crystal; space group; theory; remark; total spin moment per formula unit [μB]
Ba4Ga3TcO12; Im-3m; DFT (r2SCAN); -; 0.00
tetragonal TaWRe; P4mm, tetragonal; DFT (r2SCAN); -; 0.00
monoclinic Na3CrH6; C2/m, monoclinic; DFT-LDA; another spin order may be lower; 3.0
trigonal NaPt2S3; P-3m1, trigonal; optB86b-vdW; -; 0.00
cubic MnPd2Cu; Fm-3m, cubic; DFT-LDA; -; 4.44
orthorhombic Sr2Rh2Cu; Immm, orthorhombic; DFT (r2SCAN); -; 0.00
cubic Cs2IrF6; Fm-3m, cubic; TM; another spin order may be lower; 1.00
InGaSe2; R3m; r²SCAN+rVV10; -; 0.00
CaLaCo4P4; P4/mmm; DFT (r2SCAN); -; 3.02
monoclinic Na3WN3; Cc, monoclinic; DFT (r2SCAN); -; 0.00
rhombohedral SnGe2Si; R-3m, rhombohedral; DFT (r2SCAN); -; 0.00
CuPdTi2Se4; C2/m; r²SCAN+rVV10; the magnetic order is undecided; 0.90
Cr4NiB4H; Immm; DFT (r2SCAN); -; 0.00
tetragonal MnCd3Se4; P-42m, tetragonal; DFT-LDA; -; 0.00
rhombohedral HfGe4S6; R3c, rhombohedral; r²SCAN+rVV10; -; 0.00
orthorhombic CrPt5; Cmmm, orthorhombic; DFT (PBEsol); other calculations of this phase find no net moment; 2.5